Simulation summary

Calculations on PbTe2 in P-3m1, trigonal with r²SCAN+rVV10 yield a unit cell volume of 98.49 Å³ and a number of atoms in the cell of 3.